[r2SCAN meta-GGA] IrPTe in P213, at 300 K: lattice thermal conductivity = 38 W/(m K), isotopically pure lattice thermal conductivity = 40 W/(m K), lattice thermal conductivity in 100 nm grains = 14 W/(m K), lattice thermal diffusivity = 19 mm²/s, isochoric heat capacity = 2.00 MJ/(m³ K), heat capacity weighted anharmonic linewidth percent of frequency = 0.19